Computed values

DFT (r2SCAN) run on F2 Mn1 Sr2 Te2 (P-4m2) finished: energy of formation = -2.6 eV per atom
hybrid DFT (HSE06) run on Br10 O1 Rb3 Re2 (I4/mmm) finished: calculated band gap = 1.1 eV
r2SCAN shifted to the HSE06 gap run on Er3 F1 O10 Se2 Si1 (Pnna) finished: refractive index at 589 nm (along a) = 1.79, refractive index at 589 nm (along b) = 1.88, refractive index at 589 nm (along c) = 1.83
mBJ run on Li2O (Pnma), +1.5% uniaxial strain along [001] (remark: doubtful: the differences between the cells may be largely numerical noise or rounding) finished: mean electron mass = 0.79 electron masses
rVV10 run on PbAtI (Cm) finished: volume = 44 Å³ per atom
DFT (r2SCAN) run on Y2PdPt (Pmn21) finished: unscreened plasma energy of free electrons = 3.67 eV, least unscreened plasma energy over polarisations = 3.04 eV, lowest plasmon = 11.60 eV, plasmonic quality −ε1/ε2 at 633 nm = 0.02, sunlight absorbed by an opaque piece = 44 %, daylight through a 10 nm film = 33 %
DFT (r2SCAN) run on B2 Ta3 (P4/mbm), dilute substitutional Y on the Ta site finished: heat of solution at saturation = 2.74 eV, change of volume = 7.1 Å³ per solute atom
r2SCAN+SOC run on Be1 Hg2 Te3 (Cmc21), electron transport (remark: The undoped crystal's own electrons and holes change the coefficient by 10 μV/K or more up to 10¹⁸ per cm³ at 900 K, and the second set's often at heavier doping and lower temperature too. Those values hang on the gap, and on giving electrons and holes the same relaxation time. r2SCAN usually makes a gap too narrow. HSE06 gives these bands a gap of 0.93 eV) finished: highest power factor over relaxation time (with a coefficient of at least 100 microvolt per K, 300 K) = 0.99 ×10¹⁰ W/(m K² s), highest power factor over relaxation time (with a coefficient of at least 100 microvolt per K, 600 K) = 11 ×10¹⁰ W/(m K² s)
DFT (PBEsol) run on Ta2IrCo3 (R-3m) finished: net moment = 0.2 μB per atom
HSE06+SOC run on HfGeO4 (I41/amd), electrons finished: highest power factor over relaxation time (300 K) = 2.8 ×10¹⁰ W/(m K² s), highest power factor over relaxation time (600 K) = 7.7 ×10¹⁰ W/(m K² s), highest power factor over relaxation time (900 K) = 14 ×10¹⁰ W/(m K² s)
DFT (r2SCAN) run on Ca1 Cu6 La4 S10 (P-1) finished: hole Frohlich coupling = 1.37, hole polaron binding = 44 meV, hole polaron mass = 1.1 m_e, mean longitudinal polar phonon = 31 meV
r2SCAN+rVV10 run on Ag3InGa2Se6 (I-4), at 300 K finished: lattice thermal conductivity (a) = 0.49 W/(m K), lattice thermal conductivity (b) = 0.49 W/(m K), lattice thermal conductivity (c) = 0.43 W/(m K)